* hexagonal Sb2Si3O9 (P6_3/m, hexagonal): HSE06 unit cell volume (Z = 2) 398.7 Å³, volume per atom 14.24 Å³
* monoclinic Be3Cd5S7Te (Cm, monoclinic): r²SCAN unit cell volume 695.1 Å³, number of formula units Z 2
* trigonal Cu2Pd3Zn (P-3m1, trigonal): PBEsol unit cell volume (6 atoms) 78.98 Å³, volume per atom 13.16 Å³
* rhombohedral PdFe (R-3m, rhombohedral): PBEsol unit-cell volume (hexagonal axes, 6 atoms) 79.98 Å³
* monoclinic AlSc2Na3O6 (C2/m, monoclinic): r²SCAN unit cell volume 262.1 Å³, number of atoms in the cell 24
* tetragonal ZnCuYLa (P4mm, tetragonal): PBEsol unit cell volume 89.68 Å³, number of atoms in the cell 4
* Ta3NbRu4 (I4/mmm): MACE-MPA-0 (machine-learned potential) cell volume (16 atoms) 258.9 Å³
* triclinic Au4V3Nb5 (P1, triclinic): HSE06 unit cell volume 199.1 Å³, number of formula units Z 1
* cubic AgPtNb6 (Pm-3, cubic): PBEsol unit cell volume 136.9 Å³, number of formula units Z 1, volume per atom 17.11 Å³
* orthorhombic Hf2LaNaO6 (Amm2, orthorhombic): PBEsol volume of the conventional unit cell (20 atoms) 274.0 Å³, volume per atom 13.70 Å³
* Ba3Ca2Si2N6 (C2/c): r²SCAN unit cell volume (52 atoms) 894.9 Å³, volume per atom 17.21 Å³
* triclinic Cr2MnS4 (P-1, triclinic): HSE06 (remark: doubtful) unit-cell volume (Z = 1) 124.8 Å³, volume per atom 17.83 Å³
* anatase-type ZrO2: SevenNet-l3i5 (machine-learned potential) unit-cell volume 178.4 Å³, number of formula units Z 4
* orthorhombic NiIrCoTa (Pmmm, orthorhombic): LDA unit cell volume (4 atoms) 50.03 Å³, volume per atom 12.51 Å³
* Ni2Co5Cu (Cmmm): EAM (force field) unit cell volume (Z = 2) 178.6 Å³
* tetragonal SnRaLiNaSe4 (I-4, tetragonal): r²SCAN cell volume V 471.5 Å³, number of formula units Z 2